PBEsol+DMFT at 600 K with a fixed double counting, paramagnetic run on NbCoPt2 (I4/mmm), double counting: fixed, kelvin: 600 finished: DMFT bandgap E_g in the PM phase = 0.0 eV, DFT+DMFT mass enhancement factor = 2.0, DMFT Sommerfeld coefficient C_el/T per formula unit = 20.6 mJ/(mol K²), largest long-time local moment (z component, paramagnetic DMFT) = 0.8 μ_B, maximum instantaneous local moment along a single axis (DMFT) = 1.71 μ_B
PBEsol+DMFT at 600 K with U = 7 eV and a fixed double counting, paramagnetic run on Ni3Pd4H2 (I-4m2), u: 7.0, double counting: fixed, kelvin: 600 finished: DMFT bandgap E_g in the PM phase = 0.0 eV, largest long-time local moment (z component, paramagnetic DMFT) = 0.7 μ_B, maximum instantaneous local moment along a single axis (DMFT) = 1.07 μ_B
PBEsol+DMFT at 600 K with J = 0.45 eV and a fixed double counting, paramagnetic run on Co2NiPd (P4/nmm), j: 0.45, double counting: fixed, kelvin: 600 finished: DMFT bandgap E_g in the PM phase = 0.0 eV, DFT+DMFT mass enhancement factor = 2.0, DMFT Sommerfeld coefficient C_el/T per formula unit = 59.3 mJ/(mol K²), largest long-time local moment (z component, paramagnetic DMFT) = 0.7 μ_B, maximum instantaneous local moment along a single axis (DMFT) = 1.53 μ_B
PBEsol+DMFT at 600 K with a fixed double counting, paramagnetic run on Co2TiGe (Fm-3m), double counting: fixed, kelvin: 600 finished: DMFT bandgap E_g in the PM phase = 0.0 eV, DFT+DMFT mass enhancement factor = 1.9, DMFT Sommerfeld coefficient C_el/T per formula unit = 25.3 mJ/(mol K²), largest long-time local moment (z component, paramagnetic DMFT) = 0.5 μ_B, maximum instantaneous local moment along a single axis (DMFT) = 1.57 μ_B
PBEsol+DMFT at 600 K, paramagnetic run on NaCr2O4 (Cmcm), double counting: following, kelvin: 600 finished: DMFT bandgap E_g in the PM phase = 0.0 eV, largest long-time local moment (z component, paramagnetic DMFT) = 2.4 μ_B, maximum instantaneous local moment along a single axis (DMFT) = 2.67 μ_B
PBEsol+DMFT at 600 K, paramagnetic run on BaMn3O4 (I-42m), double counting: following, kelvin: 600 finished: DMFT bandgap E_g in the PM phase = 2.5 eV, largest long-time local moment (z component, paramagnetic DMFT) = 4.8 μ_B, maximum instantaneous local moment along a single axis (DMFT) = 4.82 μ_B
PBEsol+DMFT at 600 K with a fixed double counting, paramagnetic run on TaVMn (Amm2), double counting: fixed, kelvin: 600 finished: DMFT bandgap E_g in the PM phase = 0.0 eV, DFT+DMFT mass enhancement factor = 1.6, DMFT Sommerfeld coefficient C_el/T per formula unit = 16.6 mJ/(mol K²), largest long-time local moment (z component, paramagnetic DMFT) = 0.9 μ_B, maximum instantaneous local moment along a single axis (DMFT) = 2.22 μ_B
PBEsol+DMFT at 600 K with U = 5.6 eV, paramagnetic run on MnNbBr6 (R-3), u: 5.6, double counting: following, kelvin: 600 finished: DMFT bandgap E_g in the PM phase = 0.0 eV, largest long-time local moment (z component, paramagnetic DMFT) = 4.8 μ_B, maximum instantaneous local moment along a single axis (DMFT) = 4.84 μ_B